According to SOGGA, tetragonal TiCo4Al3 intermetallic (I4/mmm) has a unit-cell volume (16 atoms) of 184.6 Å³.
At the HSE06+D3 level, CuIn2PSe2 (I-4m2) shows a volume of the unit cell (12 atoms) of 289.1 Å³.
According to PBEsol, at 300 K with vibrations, on the crystal relaxed again in that, skutterudite RhAs3 has a volume of the unit cell (Z = 8) of 609.0 Å³ and a volume per atom of 19.03 Å³.
At the r²SCAN+rVV10 level, ZnSnClF3 (R3m) shows a conventional cell volume (hexagonal axes, 18 atoms) of 394.7 Å³ and a volume per atom of 21.93 Å³.
At the r²SCAN+U level, hexagonal CdZnMo3O8 (cadmium zinc molybdenum oxide) (P6_3mc) shows a volume of the conventional unit cell (26 atoms) of 305.2 Å³.
At the DFT (PBEsol) level, rhombohedral NbPt intermetallic (R-3m) shows a cell volume V (hexagonal axes) of 96.07 Å³ and a number of formula units Z of 3.
At the MACE-MPA-0 (machine-learned potential) level, trigonal KTlS (potassium thallium sulfide) (P3m1) shows a unit cell volume (3 atoms) of 99.62 Å³.
According to DFT (r2SCAN), Ho2Ge2O7 pyrochlore has a unit cell volume (88 atoms) of 963.6 Å³ and a volume per atom of 10.95 Å³.
At the hybrid DFT (HSE06) level, tetragonal Ti6Zn2AlIn3 intermetallic (I4mm) shows a volume of the unit cell of 413.9 Å³ and a number of formula units Z of 2.
At the DFT-LDA level, trigonal ordered In0.75Al0.25N (P3m1) shows a unit cell volume of 111.9 Å³ and a number of atoms in the cell of 8.
According to hybrid DFT (HSE06), rhombohedral BeCd3TeSe3 (R3m) has a volume of the conventional unit cell (hexagonal axes) of 646.6 Å³ and a number of formula units Z of 3.
At the DFT (r2SCAN) level, tetragonal KLiF2 (potassium lithium fluoride) (P4/mmm) shows a cell volume V of 56.04 Å³ and a number of formula units Z of 1.
According to PET-MAD-S 1.6 (machine-learned potential), tetragonal Cu4Si (copper silicide) (I4/m) has a cell volume V (10 atoms) of 115.7 Å³.
According to DFT (r2SCAN), monoclinic Cd3Zn2Se3TeS (Cm) has a unit cell volume of 532.0 Å³ and a number of formula units Z of 2.
At the DFT (r2SCAN) level, tetragonal NaAlSi (sodium aluminum silicide) (P4/nmm) shows a cell volume (Z = 2) of 124.0 Å³ and a volume per atom of 20.67 Å³.
At the MACE-MPA-0 (machine-learned potential) level, TiTa3C3Si (R3m) shows a unit cell volume (hexagonal axes, Z = 3) of 296.0 Å³.
At the DFT (r2SCAN) level, monoclinic TiPt2Ge3 (titanium platinum germanide) (Pm) shows a volume of the unit cell of 101.6 Å³ and a number of formula units Z of 1.
At the r²SCAN+U level, tetragonal PbBiMnO4 (lead bismuth manganese oxide) (P-42_1c) shows a unit cell volume (56 atoms) of 903.8 Å³.
According to HSE12s, tetragonal WCrN (tungsten chromium nitride) (P4/nmm) has a cell volume (Z = 2) of 62.07 Å³ and a volume per atom of 10.35 Å³.
According to r²SCAN+rVV10, cubic NiGaP (nickel gallium phosphide) (F-43m) has a cell volume of 165.5 Å³ and a number of formula units Z of 4.
According to DFT (r2SCAN), L12 Ni3Pt (Pm-3m) has a volume of the conventional unit cell of 47.56 Å³, a number of formula units Z of 1 and a volume per atom of 11.89 Å³.
At the DFT (PBEsol) level, tetragonal Rb2CdF2I2 (I4/mmm) shows a conventional cell volume (14 atoms) of 391.8 Å³.
According to r²SCAN+rVV10, Sr2Al2O5 (Ima2) has a unit cell volume of 443.2 Å³ and a number of formula units Z of 4.
According to DFT (r2SCAN), tetragonal Mg2Rh5SiB2 (P4/mbm) has a cell volume V (Z = 2) of 247.2 Å³.
At the PET-OMAD-S (machine-learned potential) level, fcc Zr shows a cell volume V of 88.84 Å³ and a number of atoms in the cell of 4.
At the HISS+SOC level, HfRu2B2 (I4/mmm) (remark: doubtful: this method may have relaxed the cell to another structure than the given one) shows a cell volume V of 125.9 Å³ and a number of formula units Z of 2.
At the DFT (r2SCAN) level, trigonal KYTe2 (potassium yttrium telluride) (P-3m1) shows a unit cell volume (Z = 1) of 144.7 Å³.
According to r²SCAN+rVV10, triclinic AgS2O6Cl2 (P-1) has a unit cell volume of 209.3 Å³ and a number of atoms in the cell of 11.
At the DFT (r2SCAN) level, rhombohedral NiGaSb (nickel gallium antimonide) (R-3m) shows a volume of the conventional unit cell (hexagonal axes, Z = 6) of 351.4 Å³ and a volume per atom of 19.52 Å³.
According to r²SCAN+rVV10, Cd6Zn(SH)S6Cl (Pmn21) has a cell volume V (32 atoms) of 750.4 Å³ and a volume per atom of 23.45 Å³.
At the r²SCAN+rVV10 level, orthorhombic LiHg2I (lithium mercury iodide) (Cmcm) shows a unit cell volume (Z = 4) of 449.8 Å³.
According to SG4, monoclinic HfMoGe4 (hafnium molybdenum germanide) (C2/m) has a unit-cell volume of 192.6 Å³ and a number of formula units Z of 2.